| compound | space group | theory | result |
|---|---|---|---|
| MgF2(100) grown on La2Zr2O7(110) | - | r2SCAN+rVV10 | work of separation W_sep 0.619 J/m²; minimum interfacial distance 1.91 Å; interface dipole 0.886 eV |
| MnPtCuGa | F-43m | DFT (r2SCAN) | plasma frequency 6.82 eV; rms band velocity at the Fermi level 8.80 ×10⁵ m/s; λ × ρ0 9.64 ×10⁻¹⁶ Ω m²; transport spin polarization Pt 46 % |
| RbMnRu2O8 | P-1 | DFT (r2SCAN) | electron density-of-states effective mass 5.5 mₑ; Nc at 300 K 3.3e+20 cm⁻³; energy of the next same-spin conduction band above the lowest conduction band 0.07 eV; effective mass of a hole (m*h) 2.1 mₑ; mh* (DOS) 6.0 mₑ; effective density of states in the valence band at 300 K 3.7e+20 cm⁻³ |
| Sr4BiPI2 | P2/m, monoclinic | r2SCAN+rVV10 shifted to the HSE06 gap | theoretical absorption onset energy minus bandgap 0.26 eV; direct absorption edge (α = 10 μm⁻¹) 2.47 eV; α at 589 nm (direct transitions only) 4.3 per μm; η_max of an ideal 0.5 μm thick solar cell (direct transitions only) 25.5 % |